First-principles data

Formula  Symmetry  Theory  Result
Pt3Te2  R32  PET-OMat-S (machine-learned potential)  volume of the unit cell (hexagonal axes, 15 atoms) 325.5 Å³
Na2YKI5Br  P1  r2SCAN+D3(BJ)-ATM  cell volume (10 atoms) 397.6 Å³; volume per atom 39.76 Å³
TiKCs2F6  I4/mmm  DFT-HSE06  unit-cell volume (20 atoms) 387.2 Å³
MgNi2Si  Fm-3m  DFT-r2SCAN  unit cell volume (Z = 4) 188.2 Å³
Zr2CoAg2  I4/mmm  DFT (LDA)  conventional cell volume 166.7 Å³; number of formula units Z 2
Ga2AlPd4Sc  P4/mmm  r2SCAN+D3(BJ)-ATM  unit cell volume (Z = 1) 119.9 Å³
TiZr4N5  C2/m  PET-OMat-S (machine-learned potential)  volume of the conventional unit cell 233.8 Å³; number of formula units Z 2; volume per atom 11.69 Å³
ZrZn2S4  Cm  r2SCAN+rVV10  unit-cell volume 864.8 Å³; number of atoms in the cell 42